Q: What does r2SCAN+D3(BJ) give for C9H5N (No. 2) ((001) biaxial strain, ε = +0.75%)?
A: The a is 3.790 angstrom, the b-axis length is 8.842 angstrom, the c is 10.15 angstrom, the mass density is 1.287 g/cm^3, the mean nearest-neighbor separation is 1.148 angstrom and the shortest H nearest-neighbour distance is 1.081 angstrom.

Task: estimate the r2SCAN+U result for Fe5O8 (No. 12).
Answer: r.m.s. amplitude of vibration of iron parallel to the a axis at 298 K 0.079 angstrom, rms displacement u_rms of Fe along [010] at T = 298 K 0.072 angstrom, √⟨u_c²⟩ of Fe at 298 K 0.072 angstrom, r.m.s. amplitude of vibration of oxygen parallel to the a axis at 298 K 0.083 angstrom, rms displacement u_rms of O along [010] at T = 298 K 0.080 angstrom and √⟨u_c²⟩ of O at 298 K 0.080 angstrom

Q: What does r2SCAN+rVV10 give for amorphous Nb0.27Te0.73O2.135 (remark: a learned potential made the glass)?
A: The ρ is 5.32 g/cm^3.

Task: estimate the r2SCAN meta-GGA result for CuPt6Sn (No. 123).
Answer: color coordinate L* 84, CIELAB a* -1, CIELAB b* (+ yellow, − blue) 3 and metric chroma C*ab 4

Task: estimate the r2SCAN meta-GGA result for Au6CrMg (No. 123) (remark: metallic, and in good metals electrons carry most of the heat).
Answer: K/μ 5.00, longitudinal sound velocity 3.32 km/s, vt 1.32 km/s, mean acoustic wave velocity 1.50 km/s, Debye temperature (ΘD) 172 K and κ_min 0.50 W/(m K)

Q: What does r2SCAN meta-GGA give for amorphous Co0.67Fe0.11Zr0.11B0.11 (remark: a learned potential made the glass)?
A: The ρ is 8.097 g/cm^3 and the E_form is -0.019 eV per atom.

Q: What does r2SCAN meta-GGA give for BiNiPt (No. 164)?
A: The paramagnetic Curie–Weiss temperature is 132 K.

Q: What does r2SCAN meta-GGA give for B2CrO6 (No. 72) (remark: has imaginary modes)?
A: The highest infrared-active longitudinal optical mode frequency is 1353 cm⁻¹.

Q: What does r2SCAN+rVV10 give for the Mg2S3Sc (10-13) surface (No. 164)?
A: The surface energy γ is 0.8 J m-2.

Task: estimate the r2SCAN meta-GGA result for C3GeNb4 (No. 194).
Answer: shear modulus μ 132 GPa and modulus of elasticity in tension 334 GPa

Task: estimate the HSE06 hybrid DFT result for Sb on Te's site in ZnTe (F-43m).
Answer: PL FWHM (300 K, electron capture, initial charge 0) 0.24 eV

Q: What does r2SCAN meta-GGA give for Fe3Pt (No. 223)?
A: The net magnetization is 2.3 μ_B/atom.
In experiments on Fe3Pt (Cu3Au (L1_2) type, ordered, Pm-3m), the saturation moment per atom is 2.2 μB (extrapolated to 0 K, magnetization).

Task: estimate the r2SCAN meta-GGA result for As3GaO12TiTl2 (No. 198).
Answer: mean atomic volume 14 A^3/atom

Q: What does r2SCAN meta-GGA give for monoclinic WO3 (P21/c)?
A: The me* is 0.46 m_e.
As measured, it has an electron mass of 0.9 m_e (298 K, approximate value).

Task: estimate the HSE06 hybrid DFT result for MgSc3O (Pmmm) (remark: without LO-TO splitting).
Answer: ω_max(Γ) 453 cm⁻¹

Q: What does the RPA on formation and cohesion (on r2SCAN's orbitals) give for SnSr2 (No. 62)?
A: The E_coh (RPA) is 2.85 eV per atom.

Task: estimate the r2SCAN meta-GGA result for Ca3Ga2Pd3 (No. 63).
Answer: R at λ = 450 nm 50 %, R at λ = 550 nm 64 %, R at λ = 633 nm 67 % and R at λ = 650 nm 68 %

Q: What does r2SCAN meta-GGA give for ZnAl2SeTe3 (P1) (-0.75% uniaxial strain along [001]) (remark: without LO-TO splitting)?
A: The ω_max(Γ) is 348 cm⁻¹.

Q: What does r2SCAN+rVV10 give for As4S4Si (No. 82)?
A: The bulk modulus B0 is 21 GPa.

Task: estimate the r2SCAN meta-GGA result for a neutral aluminum-site vacancy (VAl) in AlC2Zr3 MAX phase (Al-rich).
Answer: energy of formation 2.3 eV

Task: estimate the DFT (PBEsol) result for AgRuSnZn (No. 216) (remark: doubtful: differences from other cells or methods may come from unequal k-meshes, smearings or other settings; without LO-TO splitting).
Answer: ω_max(Γ) 172 cm⁻¹

Task: estimate the PBEsol+D3 result for CsKPRb (No. 216).
Answer: mean atomic volume 33 A^3/atom

Task: estimate the r2SCAN with HSE06 band edges result for manganese replacing tungsten (MnW) in O6Sb2W (No. 2) (on the 2i (0.23, 0.27, 0.01) site) (remark: further charges may be stable).
Answer: unpaired-spin count for q = 0 1, unpaired-spin count for q = -1 2, unpaired-spin count for q = -2 3 and unpaired-spin count for q = -3 4

Q: What does r2SCAN+rVV10 give for Ag2BaBiSb (No. 129)?
A: The Ba-site Vzz is 3.33 ×10²¹ V/m², the (Vxx − Vyy)/Vzz at the Ba site is 0.00, the modulus of the barium nuclear quadrupole coupling e²Qq/h is 19.0 MHz, the highest pure quadrupole resonance frequency of barium is 9.51 MHz, the Bi-site Vzz is -61.1 ×10²¹ V/m² and the (Vxx − Vyy)/Vzz at the Bi site is 0.00.